Computed values

tetragonal MgAg2SiS4 (space group I-42m) by r2SCAN -> volume of the unit cell (16 atoms) 345.9 Å³, volume per atom 21.62 Å³
cubic InCu4Sn (space group F-43m) by HSEsol -> volume of the unit cell 355.1 Å³, number of atoms in the cell 24
ScMgRhPd (space group F-43m) by r2SCAN -> volume of the unit cell (16 atoms) 257.9 Å³
Ti3VC2Sn2 (space group P3m1) by PET-OMAD-S (machine-learned potential) -> volume of the unit cell (Z = 1) 113.1 Å³
Li2PbSnS2Se2 (space group C2) by PBEsol -> volume of the unit cell 371.6 Å³, number of atoms in the cell 16
hexagonal Mg3AuGa3Ge2 (space group P-62m) by r2SCAN -> volume of the unit cell (9 atoms) 164.1 Å³
RhSbS (space group Pmn21) by r2SCAN -> volume of the unit cell 115.5 Å³, number of formula units Z 2
hexagonal La2PtAs2 (space group P6_3/mmc) by PBEsol -> volume of the unit cell (10 atoms) 245.8 Å³, volume per atom 24.58 Å³
tetragonal Sr2Pt4InSn3 (space group P-4m2) by r2SCAN -> volume of the unit cell (10 atoms) 231.9 Å³
trigonal CV2 (space group P-3m1) by GFN1-xTB (tight binding) -> volume of the unit cell 32.64 Å³, number of formula units Z 1, volume per atom 10.88 Å³
SnTe2 (space group Fd-3m) by PBEsol -> volume of the unit cell (Z = 16) 1456 Å³
θ-Al2O3 by rigid-ion Morse (force field) -> volume of the unit cell (Z = 4) 178.7 Å³
orthorhombic Sc3TaO7 (space group C222_1) by MACE-MPA-0+D3(BJ) (machine-learned potential) -> volume of the unit cell (Z = 4) 515.9 Å³
trigonal Cu2InGaO4 (space group P-3m1) by WC -> volume of the unit cell (8 atoms) 99.80 Å³, volume per atom 12.48 Å³
LiMgH3 (space group R-3) by PBEsol -> volume of the unit cell (hexagonal axes) 281.3 Å³, number of atoms in the cell 30, volume per atom 9.376 Å³
monoclinic Sr2Zn2In2GaPb3 (space group C2) by N12 -> volume of the unit cell 541.0 Å³, number of formula units Z 2
hexagonal Ba7CaO8 (space group P-6m2) by r2SCAN -> volume of the unit cell (16 atoms) 315.6 Å³
HgSi2S5 (space group I-4) by PBE -> volume of the unit cell 1452 Å³, number of atoms in the cell 32
Ag2In (space group Fd-3m) by r2SCAN -> volume of the unit cell (24 atoms) 481.3 Å³
ZrMnGe (space group P-62m) by PBEsol -> volume of the unit cell (Z = 3) 144.1 Å³
K3AuC4N4 (space group R3c) by vdW-DF-cx -> volume of the unit cell (hexagonal axes, 72 atoms) 1396 Å³
orthorhombic VW (space group Cmmm) by MS-PBEl -> volume of the unit cell 58.26 Å³, number of formula units Z 2
Al2UO6 (space group P-31m) by r²SCANh -> volume of the unit cell 92.79 Å³, number of formula units Z 1
rhombohedral AgBi2Te4 (space group R-3m) by r²SCAN+rVV10 -> volume of the unit cell (hexagonal axes) 1435 Å³, number of atoms in the cell 42